[HSE06] inverse perovskite InNSc3, Cd on the In site, 1 in 7: average DOS within approximately ±0.4 eV of the Fermi level = 0.370 states/eV per atom
[HSE06] Be12W (space group I4/mmm, No. 139): average DOS within approximately ±0.4 eV of the Fermi level = 0.114 states/eV per atom
[LDA] γ-AlTi (space group P4/mmm, No. 123): average DOS within approximately ±0.4 eV of the Fermi level = 0.918 states/eV per atom
[r2SCAN] Cu6LiPd (space group P4/nmm, No. 129), 2 + 2 superlattice: average DOS within approximately ±0.4 eV of the Fermi level = 0.303 states/eV per atom
[r2SCAN+SOC] ScIn2S4 (space group Imma), neutral Sc vacancy, 28-atom cell: average DOS within approximately ±0.4 eV of the Fermi level = 0.190 states/eV per atom
[PBEsol] CrRh3 (space group P6_3/mmc, No. 194): average DOS within approximately ±0.4 eV of the Fermi level = 1.044 states/eV per atom, spin polarization ratio near the Fermi energy = 18.13 %, maximum local spin moment = 0.651 Bohr magnetons
[HISS] As2Ga3P (space group C2/c, No. 15): average DOS within approximately ±0.4 eV of the Fermi level = 0.389 states/eV per atom
[r2SCAN] Au6Pd (space group P4/mmm, No. 123): average DOS within approximately ±0.4 eV of the Fermi level = 0.275 states/eV per atom
[r2SCAN+rVV10] F2Fe2OSe2Sr2 (space group I4/mmm, No. 139), neutral missing Fe atom, 36-atom cell: average DOS within approximately ±0.4 eV of the Fermi level = 0.191 states/eV per atom, spin polarization ratio near the Fermi energy = -90.12 %, total magnetization of the cell = 30 Bohr magnetons, maximum local spin moment = 3.627 Bohr magnetons
[TPSS] Ba5Ga6 (space group P-6m2, No. 187), on the lattice of Ba5Al6: average DOS within approximately ±0.4 eV of the Fermi level = 0.630 states/eV per atom
[optB88-vdW] Mn (space group Pm-3n, No. 223): average DOS within approximately ±0.4 eV of the Fermi level = 1.693 states/eV per atom
[r2SCAN+D3(BJ)] SbSe4Te (space group C2/m, No. 12), R-3m order: average DOS within approximately ±0.4 eV of the Fermi level = 0.315 states/eV per atom, energy relative to the C2/c ordering = -2.173 meV/atom
[OFR2] AlCFe2La2Si (space group Cm, No. 8): average DOS within approximately ±0.4 eV of the Fermi level = 0.519 states/eV per atom
[r2SCAN+SOC] Ag2CuNTe4 (space group I-4, No. 82): average DOS within approximately ±0.4 eV of the Fermi level = 0.409 states/eV per atom
[r2SCAN-L] CaGa2Ru (space group Pnma, No. 62): average DOS within approximately ±0.4 eV of the Fermi level = 0.503 states/eV per atom
[mTASK] CuSc4Zr (space group P4/mmm, No. 123), neutral native Cu interstitial, 24-atom cell: average DOS within approximately ±0.4 eV of the Fermi level = 0.923 states/eV per atom